When HfS₂ (R3̄m, rhombohedral) is calculated with r²SCAN, the Fröhlich coupling α of the electrons is 1.69, the binding of the electrons' large polaron is 60.4 meV, the mean energy of the longitudinal polar phonons is 35 meV, the electronic permittivity behind the polarons is 6.72 and the static permittivity behind the polarons is 24.3.